Within r2SCAN with HSE06 band edges, a C-on-P substitution (C_P) in Zn7P10 (Fdd2) (site 16b at 0.05 0.37 0.6, in the growth that favours it most) (remark: further charges may be stable) is found to have a defect formation energy ΔHD,q (q = -1, EF = EV) of 2.70 eV.